Calculated properties

## SrAg2V4O12(110) surface (space group P4/nbm), terminated by a half layer of SrAg over 2 O
r2SCAN meta-GGA results
out-of-plane displacement of outer strontium atoms (positive away from the slab centre): -0.46 angstrom
out-of-plane displacement of outer silver atoms (positive away from the slab centre): -1.27 angstrom

## Bi2Te2O7 (space group C2/m), (11-1) surface, ending in BiO2 over Te
r2SCAN meta-GGA results
out-of-plane displacement of outer bismuth atoms (positive away from the slab centre): 0.01 angstrom

## LaMn2Si2B (space group P4/mmm), (100) surface, ending in half a plane of MnSi2 over LaMnB
r2SCAN meta-GGA results
out-of-plane displacement of outer manganese atoms (positive away from the slab centre): -0.09 angstrom
out-of-plane displacement of outer silicon atoms (positive away from the slab centre): -0.04 angstrom

## InGaVF6(11-20) surface (space group P312), terminated by F over F, F and InGaV
r2SCAN+U results
out-of-plane displacement of outer fluorine atoms (positive away from the slab centre): -0.24 angstrom